r²SCAN+rVV10 run on Cu2AuF8 (P-1), temp. 300 K finished: median mean free path of heat-carrying phonons = 14 nm, median heat-carrier speed = 1.9 km/s, median lifetime of heat-carrying phonons = 7.2 ps
r²SCAN run on BaRuRhGe2 (I-4m2), (101) surface, ending in Ge over Rh and, on the other side, ending in Ge over Ru finished: average surface formation energy = 1.37 J/m2, tensile surface stress averaged over both faces and all in-plane directions = 0.2 N/m
r²SCAN+rVV10 run on Ba2Ac2Te5 (Cmce) finished: nearest-neighbour bond length d(Ac–Te) = 3.30 Å, nearest-neighbour bond length d(Ba–Te) = 3.37 Å
PBEsol run on LiSb3O4Br2 (Amm2) finished: frequency of the lowest Γ-point optical mode (negative values denote imaginary frequencies) = 67.03 1/cm, orientationally averaged electronic relative permittivity ε_r,∞ = 6.515, static refractive index n(0) averaged over directions = 2.552
PBEsol run on Ca2PtAu3 (R-3m) finished: volume per atom = 19.9 Å^3/atom
r²SCAN+rVV10 with HSE06 band edges run on P63/mmc Cd(0001) on Fm-3m K2Te(110), fit 2 (remark: this method failed a lab check: a barrier's change between two metals on one substrate) finished: Schottky barrier height for electrons = 1.02 eV, Schottky barrier height for holes = 1.76 eV
r²SCAN run on SrAuZn2Si (Imm2) finished: Drude plasma energy ħΩ_p = 5.40 eV, root-mean-square Fermi velocity = 8.34 ×10⁵ m/s, resistivity–mean free path product (ρλ) = 14.6 ×10⁻¹⁶ Ω m², lowest plasma frequency ω_p = 4.86 eV, largest intraband plasma frequency = 6.07 eV, ρλ along the most favorable axis = 12.9 ×10⁻¹⁶ Ω m²
r²SCAN+rVV10 run on Pb4Sn4Te5Se3 (Cm) finished: m_e* = 0.22 mₑ